Calculated properties

r²SCAN predicts that orthorhombic Ga₂Rh₃Ti [Cmmm, orthorhombic] has a principal component of the electric field gradient at the titanium site of -0.50 ×10²¹ V/m², an asymmetry parameter of the electric field gradient at Ti of 0.20, a Ti quadrupolar coupling constant CQ (absolute value) of 2.99 MHz and a highest NQR transition frequency for Ti of 0.638 MHz.
r²SCAN+rVV10 predicts that spinel Cr₂CuTe₄ has a principal component of the electric field gradient at the copper site of 0.00 ×10²¹ V/m², a principal component of the electric field gradient at the chromium site of 0.00 ×10²¹ V/m², a principal component of the electric field gradient at the tellurium site of 0.67 ×10²¹ V/m² and an asymmetry parameter of the electric field gradient at Te of 0.00.
r²SCAN+U gives TlV(SO4)2 [R-3] a principal component of the electric field gradient at the thallium site of 7.71 ×10²¹ V/m², an asymmetry parameter of the electric field gradient at Tl of 0.00, a principal component of the electric field gradient at the vanadium site of 7.51 ×10²¹ V/m², an asymmetry parameter of the electric field gradient at V of 0.00, a V quadrupolar coupling constant CQ (absolute value) of 9.45 MHz and a highest NQR transition frequency for V of 2.02 MHz.
r²SCAN+rVV10 predicts that RaPbBr4 [P4/mmm] has a principal component of the electric field gradient at the radium site of -6.96 ×10²¹ V/m², an asymmetry parameter of the electric field gradient at Ra of 0.00, a principal component of the electric field gradient at the lead site of 1.24 ×10²¹ V/m², an asymmetry parameter of the electric field gradient at Pb of 0.00, a principal component of the electric field gradient at the bromine site of 8.18 ×10²¹ V/m² and an asymmetry parameter of the electric field gradient at Br of 0.94.
r²SCAN gives trigonal Zn₂Ag₂CaSr [P-3m1, trigonal] a principal component of the electric field gradient at the strontium site of -3.61 ×10²¹ V/m², an asymmetry parameter of the electric field gradient at Sr of 0.00, a Sr quadrupolar coupling constant CQ (absolute value) of 26.6 MHz, a highest NQR transition frequency for Sr of 4.44 MHz, a principal component of the electric field gradient at the silver site of 7.17 ×10²¹ V/m² and an asymmetry parameter of the electric field gradient at Ag of 0.00.
r²SCAN predicts that MnP-type IrSi [Pnma] has a principal component of the electric field gradient at the silicon site of -3.33 ×10²¹ V/m².
r²SCAN predicts that cubic Pd₇Li [Fm-3m, cubic] has a principal component of the electric field gradient at the lithium site of 0.00 ×10²¹ V/m².
r²SCAN+U predicts that orthorhombic MnMg₃O₄ [Cmmm, orthorhombic] has a principal component of the electric field gradient at the manganese site of 0.75 ×10²¹ V/m², an asymmetry parameter of the electric field gradient at Mn of 0.30, a Mn quadrupolar coupling constant CQ (absolute value) of 5.96 MHz and a highest NQR transition frequency for Mn of 1.76 MHz.
r²SCAN+U predicts that Fr2PuO3 [Cmc21] has a principal component of the electric field gradient at the francium site of 9.27 ×10²¹ V/m² and an asymmetry parameter of the electric field gradient at Fr of 0.85.
r²SCAN gives tetragonal Al₅Co₄V [P4/mmm, tetragonal] a principal component of the electric field gradient at the vanadium site of 0.14 ×10²¹ V/m², an asymmetry parameter of the electric field gradient at V of 0.00, a V quadrupolar coupling constant CQ (absolute value) of 0.174 MHz and a highest NQR transition frequency for V of 0.037 MHz.
r²SCAN+U predicts that monoclinic Np₂LiF₈ [C2/m, monoclinic] has a principal component of the electric field gradient at the lithium site of 0.30 ×10²¹ V/m², an asymmetry parameter of the electric field gradient at Li of 0.03, a Li quadrupolar coupling constant CQ (absolute value) of 0.287 MHz and a highest NQR transition frequency for Li of 0.143 MHz.
r²SCAN gives tetragonal GaZn₂Cu₉ [P4/mmm, tetragonal] a principal component of the electric field gradient at the zinc site of 0.30 ×10²¹ V/m², an asymmetry parameter of the electric field gradient at Zn of 0.00, a Zn quadrupolar coupling constant CQ (absolute value) of 0.875 MHz and a highest NQR transition frequency for Zn of 0.262 MHz.
r²SCAN gives LaCu2ZnGa [I-4m2] a principal component of the electric field gradient at the gallium site of -3.62 ×10²¹ V/m², an asymmetry parameter of the electric field gradient at Ga of 0.00, a Ga quadrupolar coupling constant CQ (absolute value) of 15.0 MHz and a highest NQR transition frequency for Ga of 7.49 MHz.
r²SCAN predicts that monoclinic CuPtFe [P2₁/m, monoclinic] has a principal component of the electric field gradient at the iron site of 3.09 ×10²¹ V/m², an asymmetry parameter of the electric field gradient at Fe of 0.11, a principal component of the electric field gradient at the copper site of -1.16 ×10²¹ V/m², an asymmetry parameter of the electric field gradient at Cu of 0.10, a Cu quadrupolar coupling constant CQ (absolute value) of 6.16 MHz and a highest NQR transition frequency for Cu of 3.08 MHz.
r²SCAN gives tetragonal PtZrH [P4/nmm, tetragonal] a principal component of the electric field gradient at the zirconium site of 1.42 ×10²¹ V/m², an asymmetry parameter of the electric field gradient at Zr of 0.00, a Zr quadrupolar coupling constant CQ (absolute value) of 6.03 MHz, a highest NQR transition frequency for Zr of 1.81 MHz and a principal component of the electric field gradient at the hydrogen site of -0.01 ×10²¹ V/m².
r²SCAN+rVV10 gives Ca2CdSb2 [Cmc21] a principal component of the electric field gradient at the cadmium site of 5.30 ×10²¹ V/m² and an asymmetry parameter of the electric field gradient at Cd of 0.44.